compound & theory & result \\
\hline
α-Li$_2$O(111) on top of A-Nd$_2$O$_3$(0001) & r2SCAN+rVV10 & work of separation (WoS) 0.494 J m⁻²; closest atomic contact across the interface 2.05 Å; interfacial dipole energy -0.707 eV \\
cubic AlP(110) on top of tetragonal Si$_3$Ge(112) [diamond structure (110)], lattice match 2 & r2SCAN+rVV10 & interfacial separation energy per unit area 1.91 J m⁻²; minimum atom–atom separation across the interface 2.30 Å; dipole at the interface -0.28 eV \\
orthorhombic SnS(100) on top of rhombohedral Bi$_2$Se$_3$(0001) & r2SCAN+rVV10 & work of separation (WoS) 0.295 J m⁻²; closest atomic contact across the interface 3.32 Å; interfacial dipole energy -0.115 eV \\
cubic BaTe(100) on top of tetragonal TeO$_2$(100) & r2SCAN+rVV10 & work of separation (WoS) 0.557 J m⁻²; closest atomic contact across the interface 2.62 Å; interfacial dipole energy 0.219 eV \\